{"formula": "hexagonal Nd3FeGaS7", "sg": "P6_3", "xc": "r2SCAN meta-GGA", "rms displacement at 298 K (Nd, c) [Å]": 0.099, "rms displacement at 298 K (Nd, perpendicular to c) [Å]": 0.093, "rms displacement at 298 K (Fe, c) [Å]": 0.099, "rms displacement at 298 K (Fe, perpendicular to c) [Å]": 0.115, "rms displacement at 298 K (Ga, c) [Å]": 0.081, "rms displacement at 298 K (Ga, perpendicular to c) [Å]": 0.097}